[PBEsol + SOC] BiPtTe (#198): highest phonon energy ħω_max = 19 meV
[DFT (r2SCAN)] Sc₂InS (#160): highest phonon energy ħω_max = 46 meV